First-principles data

Al2SbAs [P-4m2, no. 115], antisite As on the Al sublattice (AsAl); HSE06; E(2+/1+) - E_VBM 0.34 eV; E_CBM - E(2+/1+) 1.04 eV; E(1+/0) - E_VBM 0.75 eV; E_CBM - E(1+/0) 0.63 eV
MgCd3O4 [P-43m, no. 215], native O interstitial (O(i)); r²SCAN with HSE06 band edges; E(1+/0) - E_VBM 0.92 eV; E_CBM - E(1+/0) 0.91 eV
a-O57.14Al28.57Mg14.29, substitutional F on the O site (FO), site-averaged; HSE06 (remark: this method failed its lab check; a learned potential made the glass; often metastable); E(1+/0) - E_VBM 5.16 eV; E_CBM - E(1+/0) 0.02 eV
KBOF2 [P21/c], F vacancy, site 4e at 0.49 0.65 0.07; r²SCAN with HSE06 band edges (remark: further charges may be stable); E(1+/0) - E_VBM 5.88 eV; E_CBM - E(1+/0) 2.23 eV; E(0/1-) - E_VBM 7.07 eV; E_CBM - E(0/1-) 1.04 eV
CuSbS3 [R-3, no. 148], S vacancy defect (VS); r²SCAN+rVV10 with HSE06 band edges; E(2+/1+) - E_VBM 0.45 eV; E_CBM - E(2+/1+) 0.42 eV; E(1+/0) - E_VBM 0.54 eV; E_CBM - E(1+/0) 0.33 eV
zinc oxide, complex formed by substitutional Ag on the Zn site and a Zn vacancy defect (AgZn–VZn); r2SCAN; E(1+/0) - E_VBM -0.36 eV; E(0/1-) - E_VBM 0.14 eV; E(1-/2-) - E_VBM 0.71 eV; E(2-/3-) - E_VBM 1.59 eV
IGZO [P2/m, no. 10], complex formed by substitutional Li on the Zn site and a Ga vacancy defect (LiZn–VGa), ordered mixed crystal; HSE06 (remark: Li_Zn–v_Ga(-3) can rearrange into a lower defect; Li_Zn–v_Ga(-4) can rearrange into a lower defect; Li_Zn–v_Ga(-4) may not be converged; Li_Zn–v_Ga can rearrange into a lower defect); E(3-/4-) - E_VBM 2.43 eV; E_CBM - E(3-/4-) 0.55 eV
sinoite (disilicon dinitride oxide), substitutional C on the O site (CO); HSE06; E(2+/1+) - E_VBM 0.49 eV; E_CBM - E(2+/1+) 6.09 eV; E(1+/0) - E_VBM 0.72 eV; E_CBM - E(1+/0) 5.87 eV; E(0/1-) - E_VBM 3.43 eV; E_CBM - E(0/1-) 3.15 eV
beta-gallium(III) oxide, complex formed by substitutional C on the O site and substitutional C on the O site (CO–CO); r2SCAN (remark: C_O–C_O(+4) may not be converged; the host may rearrange around C_O–C_O(+4)); E(4+/2+) - E_VBM 0.66 eV
CdAlAsSe [R3m, no. 160], substitutional Mg on the Al site (MgAl); HSE06; E(0/1-) - E_VBM 0.07 eV; E_CBM - E(0/1-) 1.93 eV
dolomite-type CaSn(BO3)2, substitutional N on the O site (NO); DD-RSH-CAM; E(3+/2+) - E_VBM 0.84 eV; E_CBM - E(3+/2+) 7.15 eV; E(2+/1+) - E_VBM 2.62 eV; E_CBM - E(2+/1+) 5.37 eV; E(1+/0) - E_VBM 3.04 eV; E_CBM - E(1+/0) 4.95 eV
indium niobate [C2/m, no. 12], antisite Nb on the In sublattice (NbIn); DD-RSH-CAM (remark: further charges may be stable); E(2+/1+) - E_VBM 4.49 eV; E_CBM - E(2+/1+) 2.01 eV; E(1+/0) - E_VBM 4.98 eV; E_CBM - E(1+/0) 1.52 eV; E(0/1-) - E_VBM 5.44 eV; E_CBM - E(0/1-) 1.06 eV
Pr2MoB2O9 [P-1, no. 2], native Mo interstitial (Mo(i)); r²SCAN with HSE06 band edges (remark: further charges may be stable; 4f levels left out); E(6+/5+) - E_VBM 0.81 eV; E_CBM - E(6+/5+) 3.92 eV
4H-SiC [P63mc], Sc on Si's site next to interstitial F; r2SCAN; E(1+/0) - E_VBM 0.17 eV; E(0/2-) - E_VBM 1.13 eV
LiSi2N3 [Cmc2_1, no. 36], native N interstitial (N(i)); r²SCAN with HSE06 band edges; E(2+/1+) - E_VBM 0.92 eV; E_CBM - E(2+/1+) 5.59 eV; E(1+/0) - E_VBM 2.68 eV; E_CBM - E(1+/0) 3.83 eV; E(0/1-) - E_VBM 2.85 eV; E_CBM - E(0/1-) 3.65 eV
pseudowollastonite (calcium metasilicate) [C2/c, no. 15], native Si interstitial (Si(i)); HSE06 (remark: further charges may be stable); E(4+/2+) - E_VBM 3.16 eV; E_CBM - E(4+/2+) 3.38 eV; E(2+/0) - E_VBM 4.71 eV; E_CBM - E(2+/0) 1.83 eV